Calculated properties

Q: What does r2SCAN+rVV10 give for Ba2CuAgSb2 (No. 187)?
A: The mean Bader basin volume (Ba) is 28.0 Å³, the mean Bader basin volume (Cu) is 21.6 Å³, the mean Bader basin volume (Ag) is 25.7 Å³ and the mean Bader basin volume (Sb) is 38.5 Å³.